Simulation summary

| formula | symmetry | method | closest interlayer contact distance [Å] |
|---|---|---|---|
| AuGaI3Br | P1 | r2SCAN+rVV10 | 3.42 |
| SbTe | Imm2 | r2SCAN+rVV10 | 3.96 |